DFT results

formula  symmetry  theory  result
rubidium beryllium phosphate (RbBePO4)  Pna2_1, No. 33  DFT-r2SCAN  mean Bader basin volume (Rb) 25.2 Å³; mean Bader basin volume (Be) 1.4 Å³; mean Bader basin volume (P) 2.7 Å³; mean Bader basin volume (O) 15.7 Å³
LaAg2PuO2Se2  P4mm, No. 99  DFT-r2SCAN  mean Bader basin volume (Ag) 18.9 Å³; mean Bader basin volume (La) 19.5 Å³; mean Bader basin volume (Pu) 19.5 Å³; mean Bader basin volume (O) 12.7 Å³; mean Bader basin volume (Se) 27.2 Å³
half-Heusler LaPdBi  -  r²SCAN+rVV10  mean Bader basin volume (La) 23.0 Å³; mean Bader basin volume (Pd) 23.5 Å³; mean Bader basin volume (Bi) 35.2 Å³
LaNi3ZnAl  P2/m, No. 10  DFT-r2SCAN  mean Bader basin volume (La) 20.5 Å³; mean Bader basin volume (Ni) 15.8 Å³; mean Bader basin volume (Zn) 15.7 Å³; mean Bader basin volume (Al) 9.4 Å³
C16H10ClNO2  P-1, No. 2  r²SCAN+rVV10  mean Bader basin volume (C) 10.1 Å³; mean Bader basin volume (H) 6.3 Å³; mean Bader basin volume (O) 16.5 Å³; mean Bader basin volume (N) 15.5 Å³; mean Bader basin volume (Cl) 28.2 Å³
Ca2Ir2B  Immm  DFT-r2SCAN  mean Bader basin volume (Ca) 13.3 Å³; mean Bader basin volume (Ir) 26.5 Å³; mean Bader basin volume (B) 9.8 Å³
Tl3Y2AcTe6  C2/m, No. 12  r²SCAN+rVV10  mean Bader basin volume (Tl) 32.6 Å³; mean Bader basin volume (Y) 16.9 Å³; mean Bader basin volume (Ac) 27.1 Å³; mean Bader basin volume (Te) 45.5 Å³
wurtzite MgO  P63mc  DFT-r2SCAN  mean Bader basin volume (Mg) 5.0 Å³; mean Bader basin volume (O) 18.5 Å³
ordered Mg0.25Zn0.75S  I-42m, No. 121  DFT-r2SCAN  mean Bader basin volume (Mg) 6.2 Å³; mean Bader basin volume (Zn) 13.3 Å³; mean Bader basin volume (S) 29.1 Å³
Zr6MoRh  I4/mmm, No. 139  DFT-r2SCAN  mean Bader basin volume (Zr) 19.6 Å³; mean Bader basin volume (Mo) 22.6 Å³; mean Bader basin volume (Rh) 24.1 Å³
Tl2UO2S2  C2/m, No. 12  r²SCAN+rVV10  mean Bader basin volume (Tl) 28.5 Å³; mean Bader basin volume (U) 16.4 Å³; mean Bader basin volume (O) 14.9 Å³; mean Bader basin volume (S) 28.9 Å³
BiInS2  R-3m, No. 166  r²SCAN+rVV10  mean Bader basin volume (Bi) 34.3 Å³; mean Bader basin volume (In) 14.5 Å³; mean Bader basin volume (S) 26.3 Å³